DFT results

According to r²SCAN, Rb2CdThO4 (space group P2/m) has an electron density of states mass of 0.38 m_e, an effective density of conduction states at 300 K of 5.8e+18 per cm³, a distance to the next conduction band of 1.26 eV, a hole mass of 2.7 m_e, a hole density of states mass of 6.1 m_e and an effective density of valence states at 300 K of 3.7e+20 per cm³.
At the r²SCAN level, BaRuGe3 (space group I4mm) shows a colour CIELAB (L*) of 78, a colour CIELAB (a*) of 3, a colour CIELAB (b*) of 15 and a colour CIELAB (C*) of 15.
According to r2SCAN with HSE06 band edges, Cl_O in scandium dioxide (space group C2/m) (site 4i at 0.4 0 0.55) has a zero phonon line (hole capture at charge 0) of 2.73 eV, a relaxation energy (hole capture at charge 0) of 1.62 eV, a mean phonon energy (hole capture at charge 0) of 42 meV, a lower bound on the Huang Rhys factor (hole capture at charge 0) of 38.3, a classical barrier to nonradiative capture (hole capture at charge 0) of 0.19 eV and an emission peak if radiative (hole capture at charge 0) of 1.11 eV.
At the r2SCAN+D3(BJ) level, Bi_Ge in ZrGeSiN4 (space group I212121) (1 in 4) shows a theoretical gap between filled and empty levels of 0.000 eV.
At the r2SCAN+rVV10 level, non-crystalline Sb41Ge26Te33 (remark: a learned potential made the glass) shows a density of 5.910 g/cm³, a Young's modulus of 33.557 GPa, a mean coordination of 3.113, a mean bond length of 2.791 Å and a formation energy of 0.087 eV/atom.
At the phonons alone in PBEsol, at 300 K level, Ca2YN2 (space group P-3m1) shows a mean free path of electrons at 300 K of 47.8 nm.
According to HSE06, C22H16Cd2N6O8 (space group P-1) has a theoretical band gap of 2.81 eV.
At the HSE06 level, Tl2UGeSe4 (space group P2/m) shows a theoretical least direct gap of 1.78 eV.
At the r2SCAN+U level, LaZn3Ti4O12 (space group Im-3) shows a nearest neighbours (Ti–O) of 1.98 Å, a nearest neighbours (Zn–O) of 2.03 Å and a nearest neighbours (La–O) of 2.64 Å.
At the r²SCAN level, Lu3B5O12 (space group Pmna) shows an electron density of states mass of 1.1 m_e, an effective density of conduction states at 300 K of 2.7e+19 per cm³, a distance to the next conduction band of 0.15 eV, a hole mass of 7.4 m_e, a hole density of states mass of 8.6 m_e and an effective density of valence states at 300 K of 6.3e+20 per cm³.
According to r²SCAN, ScZr3C2Te2 (space group P3m1) has a bulk modulus of 132 GPa.
According to r2SCAN+SOC, Al_In (site 3 of 3) in Sc3In5 (space group Cmmm) (1 in 20) has a density of states within about 0.4 eV of the Fermi level of 0.569 states/eV per atom.
At the r2SCAN+rVV10 level, C11H9FN2O5 (space group P-1) shows a nearest neighbours (H–O) of 0.98 Å, a nearest neighbours (H–N) of 1.02 Å, a nearest neighbours (C–H) of 1.08 Å, a nearest neighbours (C–O) of 1.23 Å, a nearest neighbours (C–F) of 1.33 Å and a nearest neighbours (C–C) of 1.35 Å.
According to r²SCAN, Sc9Zr4In11 (space group Cmmm) has a states at the Fermi level per eV per atom of its element (Sc 3d) of 0.64, a states at the Fermi level per eV per atom of its element (Zr 4d) of 0.80, a states at the Fermi level per eV per atom of its element (In 5s) of 0.012 and a states at the Fermi level per eV per atom of its element (In 5p) of 0.16.
At the GW (G0W0@r2SCAN) level, AgPdZr2F11 (space group C2/m) shows a theoretical least direct gap of 4.82 eV, a quasiparticle weight at valence top of 0.77 and a quasiparticle weight at conduction bottom of 0.75.
According to r²SCAN, Ba4RhTi3O12 (space group P3m1) has a mean Bader charge (Ba) of 1.60 e, a mean Bader charge (Rh) of 1.55 e, a mean Bader charge (Ti) of 2.29 e and a mean Bader charge (O) of -1.24 e.
According to r2SCAN+rVV10, I41/a BaMoO4(001) on Fd-3m Ge(100) has a work of separation of 0.673 J/m², a shortest distance across of 1.99 Å and an interface dipole of -1.34 eV.
At the r2SCAN+rVV10 level, CaCuScTe3 (space group Cmcm) shows a hydrostatic bulk modulus of 48.2 GPa.
At the HSE06+SOC level, electrons in the conduction band of calcium titanium sulfide (space group Pnma) shows a Seebeck coefficient at 600 K (doping 1e+18 per cm³) of -659 μV/K, a Seebeck coefficient at 600 K (doping 1e+19 per cm³) of -461 μV/K, a Seebeck coefficient at 600 K (doping 1e+20 per cm³) of -265 μV/K and a Seebeck coefficient at 600 K (doping 1e+21 per cm³) of -93 μV/K.
At the r2SCAN+rVV10 level, ZnGaAlTe4 (space group I-4) shows a mean Bader basin volume (Zn) of 17.0 Å³, a mean Bader basin volume (Ga) of 18.0 Å³, a mean Bader basin volume (Al) of 8.5 Å³ and a mean Bader basin volume (Te) of 42.1 Å³.
At the PBEsol+DMFT level, Zr2PtPdAl2 (space group Amm2) shows a largest lasting moment of a d shell in the paramagnet of 0.016 μB, a largest instantaneous moment of a d shell of 0.774 μB and a mass enhancement of the quasiparticles of 1.003.
At the r²SCAN level, a CaRu2Ge2(103) slab (space group I4/mmm) (Ru-terminated, with Ge beneath) shows a work function of 4.33 eV.
At the r2SCAN+rVV10 level, the (100) surface of MnPdNiGa (space group I-4m2) (7.6 Å film) shows a surface energy of 1.95 J/m2.
At the r2SCAN+U+rVV10 level, CsYVCl6 (space group P312) shows a Curie temperature of 0.41 K, a mean field temperature of 0.85 K, a Curie Weiss temperature of 0.85 K and a magnon bandwidth of 0.22 meV.
At the PET-OMAD-S (machine-learned potential) level, Au2In2Sb (space group P-3m1) (-4.5% uniaxial strain along [11-20]) shows a lowest optical phonon at the zone centre (negative if imaginary) of 51.60 cm⁻¹.
At the r²SCAN level, LaNb3O6 (space group P6322) shows a theoretical band gap of 1.58 eV.
According to HSE06, Mg5S4Te (space group I-4m2) (+2.25% biaxial strain in the (001) plane) has a lowest optical phonon at the zone centre (negative if imaginary) of 57.03 cm⁻¹.
According to PBEsol+D3, Zn2SeCl2 (space group P-3m1) has a volume of 19.4 Å³/atom.
At the r²SCAN level, YZr2Ru3 (space group P4/mmm) shows a product of λ and the phonons' mean square energy in r2SCAN, with any correction for spin-orbit coupling of 42 meV² and a logarithmic mean energy of the phonons that couple in r2SCAN, with any correction for spin-orbit coupling of 17.3 meV.
At the r²SCAN level, ZnInGa2 (space group P21/m) shows a mean Bader basin volume (Zn) of 16.3 Å³, a mean Bader basin volume (In) of 22.5 Å³ and a mean Bader basin volume (Ga) of 19.5 Å³.
At the MACE-MPA-0 (machine-learned potential) level, PtAuGa (space group P63/mmc) shows a lowest optical phonon at the zone centre (negative if imaginary) of -28.25 cm⁻¹.
At the r²SCAN level, LaAu4Si2 (space group Cmmm) shows a plasma frequency of 5.32 eV, a rms Fermi velocity of 8.33 ×10⁵ m/s, a resistivity times mean free path of 15.2 ×10⁻¹⁶ Ω m², a lowest plasma frequency of 5.10 eV, a highest plasma frequency of 5.44 eV and a resistivity times mean free path along best axis of 14.9 ×10⁻¹⁶ Ω m².